DFT results

formula & space group & functional & net magnetic moment μ [μB per atom] \\
\hline
trigonal AgBi$_2$ & P31m, no. 157 & r²SCAN+D4 & 0.00 \\